Calculated properties

formula & space group & system & functional & surface energy [J/m²] \\
\hline
Mg2AgB3 & #63 & (130) surface plane & r2SCAN & 1.44 \\